At the r²SCAN+rVV10 with HSE06 band edges level, the Se vacancy in rhombohedral GeSb₂Se₄ [R3̄m] (6c site (0, 0, 0.13), most favorable growth conditions for this defect) (remark: further charges may be stable) shows a charge-state +2 formation energy (EF at the VB maximum) of 0.23 eV and a charge-state 0 formation energy (EF at the VB maximum) of 0.73 eV. At the r²SCAN with HSE06 band edges level, the Se vacancy in triclinic LiGeSe₂ [P1̄] (Wyckoff 2i, x = 0.24, y = 0.02, z = 0.75, growth conditions giving the defect its lowest formation energy) (remark: further charges may be stable) shows a charge-state 0 formation energy (EF at the VB maximum) of 0.42 eV and a charge-state -2 formation energy (EF at the VB maximum) of 4.56 eV. According to r²SCAN with HSE06 band edges, interstitial Sc in delafossite AgScO2 [R-3m] (in equilibrium with the phases into which the crystal would decompose) has a charge-state -3 formation energy (EF at the VB maximum) of 18.92 eV. According to r²SCAN with HSE06 band edges, the Ca vacancy in orthorhombic CaY₂S₄ [Pnma] (optimal growth conditions for forming the defect) (remark: further charges may be stable) has a charge-state +2 formation energy (EF at the VB maximum) of 1.27 eV, a charge-state +1 formation energy (EF at the VB maximum) of 2.25 eV, a charge-state 0 formation energy (EF at the VB maximum) of 2.48 eV, a charge-state -1 formation energy (EF at the VB maximum) of 2.86 eV and a charge-state -2 formation energy (EF at the VB maximum) of 3.65 eV. According to r²SCAN with HSE06 band edges, P on the S site in orthorhombic TlTaS₃ [Pnma] (4c site (0.31, 0.25, 0.5), most favorable growth conditions for this defect) has a charge-state +3 formation energy (EF at the VB maximum) of -0.15 eV, a charge-state +2 formation energy (EF at the VB maximum) of 0.56 eV, a charge-state 0 formation energy (EF at the VB maximum) of 2.50 eV and a charge-state -1 formation energy (EF at the VB maximum) of 2.94 eV. According to r²SCAN with HSE06 band edges, Be on B's site in Li6Ho(BO3)3 [P21/c] (site 4e at 0.41 0.64 0.34, in the growth that favours it most) has a charge-state +1 formation energy (EF at the VB maximum) of 1.71 eV, a charge-state 0 formation energy (EF at the VB maximum) of 2.21 eV and a charge-state -1 formation energy (EF at the VB maximum) of 3.48 eV. According to r²SCAN+rVV10 with HSE06 band edges, As on S's site in Tl4SiS4 [Cc] (site 4a at 0.47 0.06 0.62, in the growth that favours it most) has a charge-state -1 formation energy (EF at the VB maximum) of 1.70 eV and a charge-state -2 formation energy (EF at the VB maximum) of 4.30 eV. At the r²SCAN+rVV10 with HSE06 band edges level, Sb on the Sn site in orthorhombic Cs₂CdSn₃Se₈ [P2₁2₁2₁] (Wyckoff site 4a, (x, y, z) = (0.23, 0.43, 0.98), atomic chemical potentials minimizing the defect formation energy) shows a charge-state +1 formation energy (EF at the VB maximum) of -0.47 eV. At the r²SCAN with HSE06 band edges level, interstitial Si in orthorhombic MgSiN2 [Pna21] (in the growth that favours it most) shows a charge-state -2 formation energy (EF at the VB maximum) of 16.75 eV. At the r²SCAN+rVV10 with HSE06 band edges level, a Cs-on-Ag antisite in orthorhombic CsAgCl₂ [Cmcm] (optimal growth conditions for forming the defect) shows a charge-state +1 formation energy (EF at the VB maximum) of 0.77 eV and a charge-state 0 formation energy (EF at the VB maximum) of 1.45 eV. At the r²SCAN+rVV10 with HSE06 band edges level, a native Be interstitial in tetragonal HgBeTe₂ [I4̄2d] (optimal growth conditions for forming the defect) (remark: further charges may be stable) shows a charge-state +2 formation energy (EF at the VB maximum) of 0.98 eV, a charge-state +1 formation energy (EF at the VB maximum) of 1.90 eV and a charge-state 0 formation energy (EF at the VB maximum) of 2.46 eV. According to r²SCAN with HSE06 band edges, Mg on the Y site in rock-salt YN (optimal growth conditions for forming the defect) has a charge-state 0 formation energy (EF at the VB maximum) of 2.13 eV and a charge-state -1 formation energy (EF at the VB maximum) of 2.13 eV. At the r²SCAN+rVV10 with HSE06 band edges level, Pm on Sr's site in Sr2MgAs2 [Cmc21] (site 4a at 0 0.04 0, in the growth that favours it most) shows a charge-state +1 formation energy (EF at the VB maximum) of -0.74 eV and a charge-state 0 formation energy (EF at the VB maximum) of 1.08 eV. At the r²SCAN+rVV10 with HSE06 band edges level, N on the Se site in triclinic CsSnSe₃ [P1̄] (Wyckoff 2i, x = 0.19, y = 0.62, z = 0.61, growth conditions giving the defect its lowest formation energy) shows a charge-state +3 formation energy (EF at the VB maximum) of 2.92 eV, a charge-state +2 formation energy (EF at the VB maximum) of 2.57 eV, a charge-state 0 formation energy (EF at the VB maximum) of 3.36 eV and a charge-state -1 formation energy (EF at the VB maximum) of 4.87 eV. At the r²SCAN with HSE06 band edges level, C on the P site in tetragonal BaZnPF [P4/nmm] (optimal growth conditions for forming the defect) (remark: further charges may be stable) shows a charge-state 0 formation energy (EF at the VB maximum) of 2.89 eV and a charge-state -1 formation energy (EF at the VB maximum) of 3.53 eV. According to r²SCAN with HSE06 band edges, an As-on-P antisite in monoclinic Be₂Sn₂As₃P [C2] (optimal growth conditions for forming the defect) has a charge-state 0 formation energy (EF at the VB maximum) of -0.03 eV. According to r²SCAN+rVV10 with HSE06 band edges, Te vacancy in Ca5MgTe6 [C2/m] (site 4i at 0.26 0 0.74, in the growth that favours it most) (remark: further charges may be stable) has a charge-state +2 formation energy (EF at the VB maximum) of -0.69 eV, a charge-state +1 formation energy (EF at the VB maximum) of 0.57 eV and a charge-state 0 formation energy (EF at the VB maximum) of 2.29 eV. At the r²SCAN with HSE06 band edges level, Zr on the Y site in orthorhombic YAlO₃ [Pnma] (optimal growth conditions for forming the defect) shows a charge-state +1 formation energy (EF at the VB maximum) of -3.46 eV, a charge-state 0 formation energy (EF at the VB maximum) of 2.07 eV, a charge-state -1 formation energy (EF at the VB maximum) of 8.46 eV, a charge-state -2 formation energy (EF at the VB maximum) of 15.59 eV and a charge-state -3 formation energy (EF at the VB maximum) of 23.14 eV. According to r²SCAN+rVV10 with HSE06 band edges, the Al vacancy in monoclinic Al₄SnSe₇ [Pc] (Wyckoff site 2a, (x, y, z) = (0.5, 0.07, 0.0), atomic chemical potentials minimizing the defect formation energy) has a charge-state +3 formation energy (EF at the VB maximum) of 1.53 eV, a charge-state +2 formation energy (EF at the VB maximum) of 1.83 eV, a charge-state -1 formation energy (EF at the VB maximum) of 3.19 eV, a charge-state -2 formation energy (EF at the VB maximum) of 4.47 eV and a charge-state -3 formation energy (EF at the VB maximum) of 6.41 eV. At the r²SCAN with HSE06 band edges level, La on the Sr site in monoclinic double perovskite Sr₂CaMoO₆ (optimal growth conditions for forming the defect) (remark: further charges may be stable; Its formation energy is below zero at every Fermi level, so either the crystal takes up this defect in bulk, or a competing phase that would limit it isn't listed) shows a charge-state +1 formation energy (EF at the VB maximum) of -3.37 eV and a charge-state 0 formation energy (EF at the VB maximum) of -0.27 eV. According to r²SCAN with HSE06 band edges, N on the O site in double perovskite Ca₃TeO₆ (Wyckoff position 4e (0.17, 0.18, 0.45), at the chemical potential limit most favorable to the defect) has a charge-state +1 formation energy (EF at the VB maximum) of 2.48 eV, a charge-state 0 formation energy (EF at the VB maximum) of 3.90 eV and a charge-state -1 formation energy (EF at the VB maximum) of 6.43 eV. According to r²SCAN+rVV10 with HSE06 band edges, a native O interstitial in MoO₃-II [P2₁/m] (chemical potential limit: equilibrium with host decomposition phases) has a charge-state +2 formation energy (EF at the VB maximum) of 0.43 eV, a charge-state +1 formation energy (EF at the VB maximum) of 0.42 eV, a charge-state 0 formation energy (EF at the VB maximum) of 2.17 eV, a charge-state -1 formation energy (EF at the VB maximum) of 5.68 eV and a charge-state -2 formation energy (EF at the VB maximum) of 7.87 eV. At the r²SCAN with HSE06 band edges level, Al on the Mg site in rhombohedral MgZnO₂ [R3̄m] (optimal growth conditions for forming the defect) shows a charge-state +1 formation energy (EF at the VB maximum) of -2.51 eV and a charge-state 0 formation energy (EF at the VB maximum) of 1.94 eV. At the r²SCAN+rVV10 with HSE06 band edges level, the Ga vacancy in monoclinic Ga₂Te₅ [Cc] (Wyckoff site 4a, (x, y, z) = (0.0, 0.39, 0.66), atomic chemical potentials minimizing the defect formation energy) shows a charge-state -1 formation energy (EF at the VB maximum) of 1.56 eV. According to r²SCAN+rVV10 with HSE06 band edges, F on Se's site in GeAsSe [C2/m] (in the growth that favours it most) has a charge-state +1 formation energy (EF at the VB maximum) of 1.02 eV, a charge-state 0 formation energy (EF at the VB maximum) of 1.43 eV and a charge-state -1 formation energy (EF at the VB maximum) of 1.54 eV. According to r²SCAN with HSE06 band edges, Zn on the Ga site in orthorhombic KGaH₄ [Pnma] (chemical potential limit: equilibrium with host decomposition phases) (remark: further charges may be stable) has a charge-state +1 formation energy (EF at the VB maximum) of -1.90 eV and a charge-state -1 formation energy (EF at the VB maximum) of 4.83 eV. At the r²SCAN with HSE06 band edges level, Al on N's site in Al11O15N [P1] (in the growth that favours it most) shows a charge-state -2 formation energy (EF at the VB maximum) of 19.07 eV. According to r²SCAN with HSE06 band edges, a native S interstitial in orthorhombic Y₂ZnS₄ [Pnma] (optimal growth conditions for forming the defect) (remark: further charges may be stable) has a charge-state +4 formation energy (EF at the VB maximum) of -0.51 eV, a charge-state +3 formation energy (EF at the VB maximum) of -0.30 eV, a charge-state +2 formation energy (EF at the VB maximum) of -0.09 eV, a charge-state +1 formation energy (EF at the VB maximum) of 0.39 eV, a charge-state 0 formation energy (EF at the VB maximum) of 0.85 eV and a charge-state -2 formation energy (EF at the VB maximum) of 5.19 eV. At the r²SCAN with HSE06 band edges level, F on the O site in trigonal BaAg₂MgV₂O₈ [P3̄] (2d position (1/3, 2/3, 0.98), host decomposition products as chemical reservoirs) (remark: further charges may be stable) shows a charge-state 0 formation energy (EF at the VB maximum) of 2.00 eV. According to r²SCAN with HSE06 band edges, Mg on the Cu site in stannite Cu₂HgGeS₄ (optimal growth conditions for forming the defect) (remark: further charges may be stable) has a charge-state +1 formation energy (EF at the VB maximum) of -0.08 eV and a charge-state 0 formation energy (EF at the VB maximum) of 1.00 eV. At the r²SCAN with HSE06 band edges level, P on the Se site in cubic BiRhSe [P2₁3] (optimal growth conditions for forming the defect) shows a charge-state 0 formation energy (EF at the VB maximum) of 1.45 eV and a charge-state -1 formation energy (EF at the VB maximum) of 1.45 eV. According to r²SCAN with HSE06 band edges, C on the O site in orthorhombic Ti₃O₃N₂ [Cmcm] (Wyckoff 4c, x = 0, y = 0.75, z = 0.25, at equilibrium with the competing phases the host would decompose into) (remark: further charges may be stable) has a charge-state -2 formation energy (EF at the VB maximum) of 7.24 eV.